compound & space group & case & theory & result & measured \\
\hline
CaCl2-type CaBr2 & Pnnm & - & r2SCAN+rVV10 & phonon entropy at 50 K 25.5 J/(mol K); phonon entropy at 100 K 57.9 J/(mol K); phonon entropy at 200 K 102.6 J/(mol K); phonon entropy at 298 K 130.8 J/(mol K); phonon entropy at 600 K 182.4 J/(mol K); phonon entropy at 1000 K 220.2 J/(mol K) & standard entropy 130 J/(mol K) \\
Ag2Fe2TiSe6 & P-31m & - & PBEsol+DMFT & linear specific heat coefficient γ 33.30 mJ/(mol K²) & - \\
RhAlO2 & P63/mmc & - & r²SCAN & energy above the convex hull 95 meV atom⁻¹; E_coh 5.85 eV/atom; DOS at the Fermi level 0.46 per eV per atom; band-structure Sommerfeld coefficient γ_band 4.28 mJ/(mol K²); ρ 6.68 g cm⁻³ & - \\
ZnIr2Hf3 & P4/mmm & - & r²SCAN & energy above the convex hull 84 meV atom⁻¹; E_coh 6.54 eV/atom; DOS at the Fermi level 0.56 per eV per atom; band-structure Sommerfeld coefficient γ_band 7.98 mJ/(mol K²); ρ 15.58 g cm⁻³; formation energy per atom including spin-orbit coupling -0.736 eV/atom & - \\
Zr2N2Te & P-3m1 & - & r²SCAN & energy above the convex hull 5 meV atom⁻¹; E_coh 6.29 eV/atom; DOS at the Fermi level 0.11 per eV per atom; band-structure Sommerfeld coefficient γ_band 1.25 mJ/(mol K²); ρ 6.69 g cm⁻³; formation energy per atom including spin-orbit coupling -1.645 eV/atom & - \\
RhCo4 & I4/m & - & PBEsol+DMFT & linear specific heat coefficient γ 53.20 mJ/(mol K²) & - \\
MoSi2O7 & P21 & - & PET-MAD, harmonic, on a structure that the potential relaxed and DFT didn't & edge ratio ν_high/ν_low of the lowest-lying vibrational band gap predicted by an ML potential (1 for a gapless spectrum) 1; E_ZP (ML potential) 88.8 meV atom⁻¹; MLIP vibrational entropy S_vib at 298 K 166 J/(mol K) & - \\
Sn6AuAg & R-3 & - & r²SCAN & energy above the convex hull 133 meV atom⁻¹; E_coh 3.13 eV/atom; DOS at the Fermi level 0.44 per eV per atom; band-structure Sommerfeld coefficient γ_band 8.24 mJ/(mol K²); ρ 8.29 g cm⁻³; formation energy per atom including spin-orbit coupling 0.097 eV/atom & - \\
IrTiCa & P4/nmm & - & r²SCAN & energy above the convex hull 24 meV atom⁻¹; E_coh 5.27 eV/atom; DOS at the Fermi level 1.25 per eV per atom; band-structure Sommerfeld coefficient γ_band 8.82 mJ/(mol K²); ρ 7.01 g cm⁻³; formation energy per atom including spin-orbit coupling -0.640 eV/atom & - \\
C12H14CuN4O5 & C2 & - & r2SCAN+rVV10 & constant-volume heat capacity at 50 K 72 J/(mol K); constant-volume heat capacity at 100 K 151 J/(mol K); constant-volume heat capacity at 200 K 263 J/(mol K); constant-volume heat capacity at 298 K 364 J/(mol K); constant-volume heat capacity at 600 K 572 J/(mol K); constant-volume heat capacity at 1000 K 709 J/(mol K) & - \\
SnInPd & R3m & lattice parameters set to AgInSn values & PBEsol+DMFT & linear specific heat coefficient γ 2.952 mJ/(mol K²) & - \\
V3RhTe8 & C2/m & - & r2SCAN+rVV10 & energy above the convex hull 88 meV atom⁻¹; E_coh 3.83 eV/atom; DOS at the Fermi level 0.37 per eV per atom; band-structure Sommerfeld coefficient γ_band 10.3 mJ/(mol K²); ρ 6.82 g cm⁻³; formation energy per atom including spin-orbit coupling -0.440 eV/atom & - \\
IrAg2Br4F2 & C2/m & - & r2SCAN+rVV10 & energy above the convex hull 88 meV atom⁻¹; E_coh 3.08 eV/atom; DOS at the Fermi level 0.23 per eV per atom; band-structure Sommerfeld coefficient γ_band 4.95 mJ/(mol K²); ρ 6.46 g cm⁻³; formation energy per atom including spin-orbit coupling -0.685 eV/atom & - \\
Pd5BaGe3 & Cmcm & - & r²SCAN & energy above the convex hull 0.0 meV atom⁻¹; E_coh 4.45 eV/atom; DOS at the Fermi level 0.40 per eV per atom; band-structure Sommerfeld coefficient γ_band 8.46 mJ/(mol K²); ρ 8.70 g cm⁻³ & - \\
Mn3Ge & Pmmn & - & r²SCAN & phonon entropy at 50 K 8.0 J/(mol K); phonon entropy at 100 K 36.4 J/(mol K); phonon entropy at 200 K 88.4 J/(mol K); phonon entropy at 298 K 124.8 J/(mol K); phonon entropy at 600 K 192.0 J/(mol K); phonon entropy at 1000 K 242.8 J/(mol K) & - \\
VNa2OF4 & C2/c & - & r2SCAN+U & phonon entropy at 50 K 14.4 J/(mol K); phonon entropy at 100 K 52.8 J/(mol K); phonon entropy at 200 K 131.2 J/(mol K); phonon entropy at 298 K 193.6 J/(mol K); phonon entropy at 600 K 318.4 J/(mol K); phonon entropy at 1000 K 416.8 J/(mol K) & - \\